Simulation summary

triclinic KReH2Br8 (space group P-1) was studied in r2SCAN+rVV10, where its energy above hull (E_hull) equals 33 meV per atom, its crystal binding energy relative to isolated atoms equals 2.71 eV per atom, its theoretical density equals 4.16 g/cm³ and its formation energy E_f calculated with spin–orbit coupling (SOC) equals -0.582 eV per atom.
Within DFT (r2SCAN), Ag2MnGeS4 (space group I-42m) is found to have an energy above hull (E_hull) of 22 meV per atom, a crystal binding energy relative to isolated atoms of 3.58 eV per atom and a theoretical density of 4.43 g/cm³.
Within r2SCAN+rVV10, tetragonal Ca4SbTe2I (space group I4/mmm) is found to have an energy above hull (E_hull) of 14 meV per atom, a crystal binding energy relative to isolated atoms of 3.96 eV per atom, a theoretical density of 4.24 g/cm³ and a formation energy E_f calculated with spin–orbit coupling (SOC) of -1.686 eV per atom.
tetragonal Mg14CoFeO16 (space group P4/mmm) was studied in r2SCAN+U, where its energy above hull (E_hull) equals 11 meV per atom and its theoretical density equals 3.93 g/cm³.
Within r2SCAN+U, orthorhombic Na2CoHfF8 (space group Cmmm) is found to have an energy above hull (E_hull) of 73 meV per atom, a theoretical density of 4.36 g/cm³ and a formation energy E_f calculated with spin–orbit coupling (SOC) of -3.274 eV per atom.
Within r2SCAN+rVV10, monoclinic LiTlY2Cl8 (space group P2/m) is found to have an energy above hull (E_hull) of 84 meV per atom, a crystal binding energy relative to isolated atoms of 4.23 eV per atom, a theoretical density of 3.33 g/cm³ and a formation energy E_f calculated with spin–orbit coupling (SOC) of -2.283 eV per atom.
Within DFT (r2SCAN), La3AuSnS7 (space group P63) is found to have an energy above hull (E_hull) of 0.0 meV per atom, a crystal binding energy relative to isolated atoms of 5.01 eV per atom, a theoretical density of 5.51 g/cm³ and a formation energy E_f calculated with spin–orbit coupling (SOC) of -1.744 eV per atom.
monoclinic K2NiTiSe4 (space group C2/c) was studied in r2SCAN+rVV10, where its energy above hull (E_hull) equals 38 meV per atom, its crystal binding energy relative to isolated atoms equals 3.95 eV per atom and its theoretical density equals 3.68 g/cm³.
orthorhombic CoGeTe (space group Pbca) was studied in DFT (r2SCAN), where its energy above hull (E_hull) equals 18 meV per atom, its crystal binding energy relative to isolated atoms equals 3.75 eV per atom, its theoretical density equals 8.08 g/cm³ and its formation energy E_f calculated with spin–orbit coupling (SOC) equals -0.116 eV per atom.
Within r2SCAN+rVV10, C10H20Cl2N2O2Si2 (space group P21/c) is found to have an energy above hull (E_hull) of 230 meV per atom, a crystal binding energy relative to isolated atoms of 4.35 eV per atom and a theoretical density of 1.48 g/cm³.
Sr3P2S8 (space group P-3m1) was studied in DFT (r2SCAN), where its energy above hull (E_hull) equals 61 meV per atom, its crystal binding energy relative to isolated atoms equals 4.12 eV per atom and its theoretical density equals 3.11 g/cm³.
Within DFT (r2SCAN), rhombohedral Ra2SrReO6 (space group R-3) is found to have an energy above hull (E_hull) of 0.0 meV per atom, a crystal binding energy relative to isolated atoms of 5.58 eV per atom, a theoretical density of 8.40 g/cm³ and a formation energy E_f calculated with spin–orbit coupling (SOC) of -2.644 eV per atom.
monoclinic Ca2MnNbO6 (space group P21/c) was studied in r2SCAN+U, where its energy above hull (E_hull) equals 7 meV per atom and its theoretical density equals 4.61 g/cm³.
Within r2SCAN+rVV10, tetragonal Rb3Hg2Cl5F2 (space group I4/mmm) is found to have an energy above hull (E_hull) of 92 meV per atom, a crystal binding energy relative to isolated atoms of 2.78 eV per atom, a theoretical density of 4.31 g/cm³ and a formation energy E_f calculated with spin–orbit coupling (SOC) of -1.745 eV per atom.
Nb3V(PO4)6 (space group P1) was studied in r2SCAN+U, where its energy above hull (E_hull) equals 0.0 meV per atom and its theoretical density equals 3.11 g/cm³.
Within r2SCAN+rVV10, orthorhombic Ag2CdSnSe2S2 (space group Fmm2) is found to have an energy above hull (E_hull) of 24 meV per atom, a crystal binding energy relative to isolated atoms of 3.24 eV per atom, a theoretical density of 5.39 g/cm³ and a formation energy E_f calculated with spin–orbit coupling (SOC) of -0.401 eV per atom.
cubic SnV2O7 (space group Pa-3) was studied in DFT (r2SCAN), where its energy above hull (E_hull) equals 0.0 meV per atom, its crystal binding energy relative to isolated atoms equals 5.54 eV per atom, its theoretical density equals 3.27 g/cm³ and its formation energy E_f calculated with spin–orbit coupling (SOC) equals -2.293 eV per atom.
monoclinic BaFePoO6 (space group C2) was studied in r2SCAN+U, where its energy above hull (E_hull) equals 58 meV per atom, its theoretical density equals 5.84 g/cm³ and its formation energy E_f calculated with spin–orbit coupling (SOC) equals -1.496 eV per atom.
Within r2SCAN+U, monoclinic Ca2MoF8 (space group C2/m) is found to have an energy above hull (E_hull) of 71 meV per atom and a theoretical density of 3.39 g/cm³.
trigonal CsLaSnI6 (space group P312) was studied in r2SCAN+rVV10, where its energy above hull (E_hull) equals 66 meV per atom, its crystal binding energy relative to isolated atoms equals 3.23 eV per atom, its theoretical density equals 4.17 g/cm³ and its formation energy E_f calculated with spin–orbit coupling (SOC) equals -1.299 eV per atom.
triclinic C4H10K2O12P4Zn2 (space group P-1) was studied in r2SCAN+rVV10, where its energy above hull (E_hull) equals 26 meV per atom, its crystal binding energy relative to isolated atoms equals 4.60 eV per atom and its theoretical density equals 2.61 g/cm³.
Within r2SCAN+rVV10, monoclinic K3TlIn2Br6 (space group C2/m) is found to have an energy above hull (E_hull) of 37 meV per atom, a crystal binding energy relative to isolated atoms of 2.97 eV per atom, a theoretical density of 4.03 g/cm³ and a formation energy E_f calculated with spin–orbit coupling (SOC) of -1.340 eV per atom.
Within DFT (r2SCAN), orthorhombic AgSbOS (space group Pbcm) is found to have an energy above hull (E_hull) of 47 meV per atom, a crystal binding energy relative to isolated atoms of 3.47 eV per atom, a theoretical density of 6.07 g/cm³ and a formation energy E_f calculated with spin–orbit coupling (SOC) of -0.656 eV per atom.
Within r2SCAN+U, monoclinic BaMnVF7 (space group C2/c) is found to have an energy above hull (E_hull) of 50 meV per atom and a theoretical density of 4.68 g/cm³.
Within r2SCAN+rVV10, triclinic HgGaCl4 (space group P-1) is found to have an energy above hull (E_hull) of 0.0 meV per atom, a crystal binding energy relative to isolated atoms of 2.70 eV per atom, a theoretical density of 4.31 g/cm³ and a formation energy E_f calculated with spin–orbit coupling (SOC) of -1.187 eV per atom.
monoclinic K3PrTb2Se6 (space group C2/m) was studied in r2SCAN+rVV10 (remark: 4f levels left out), where its energy above hull (E_hull) equals 3 meV per atom and its theoretical density equals 4.94 g/cm³.
Within DFT (r2SCAN), rhombohedral BaSrO2 (space group R-3m) is found to have an energy above hull (E_hull) of 23 meV per atom, a crystal binding energy relative to isolated atoms of 5.22 eV per atom and a theoretical density of 5.57 g/cm³.
Within r2SCAN+rVV10, monoclinic Na2Ca3Br8 (space group C2/m) is found to have an energy above hull (E_hull) of 19 meV per atom, a crystal binding energy relative to isolated atoms of 3.72 eV per atom and a theoretical density of 3.28 g/cm³.
monoclinic C10H8ClN3O4 (space group P21) was studied in r2SCAN+rVV10, where its energy above hull (E_hull) equals 359 meV per atom, its crystal binding energy relative to isolated atoms equals 4.96 eV per atom and its theoretical density equals 1.68 g/cm³.
Within DFT (r2SCAN), orthorhombic CaBi2O5 (space group Pbca) is found to have an energy above hull (E_hull) of 8 meV per atom, a crystal binding energy relative to isolated atoms of 4.28 eV per atom, a theoretical density of 7.27 g/cm³ and a formation energy E_f calculated with spin–orbit coupling (SOC) of -1.561 eV per atom.
NaYMgCl6 (space group P-31c) was studied in r2SCAN+rVV10, where its energy above hull (E_hull) equals 1 meV per atom, its crystal binding energy relative to isolated atoms equals 4.11 eV per atom and its theoretical density equals 2.57 g/cm³.
Within r2SCAN+rVV10, BaAg2GeTe3Se (space group P1) is found to have an energy above hull (E_hull) of 30 meV per atom, a crystal binding energy relative to isolated atoms of 3.50 eV per atom, a theoretical density of 6.01 g/cm³ and a formation energy E_f calculated with spin–orbit coupling (SOC) of -0.640 eV per atom.